Calculations on a dilute Y impurity in niobium copper silicide (Nb₄CuSi) in P4/mcc, no. 124 with r2SCAN (remark: it replaces Nb; with a chemical potential of 0.0 eV for the replaced atom) yield a heat of solution with respect to the pure elemental solute of 1.05 eV. With r2SCAN, we obtain for Mo₂Mn₃Fe intermetallic in P6₃/mmc, no. 194 an average manganese spin moment with its induced spin polarisation included of 2.22 μB and an average iron spin moment with its induced spin polarisation included of 1.71 μB. With r2SCAN, we obtain for VFePd₂ intermetallic in P4/mmm, no. 123 a hyperbolic window width of 0.00 eV and a mean interband ε″ (800–2500 nm) of 42. Calculations on yttrium palladium indium germanide (Y₄Pd₂InGe₄) in C2/m, no. 12 with r2SCAN yield a CIE 1976 lightness of 77, an a* of 0.00, a yellowness (b*) of 3 and a CIELAB chroma C* of 3.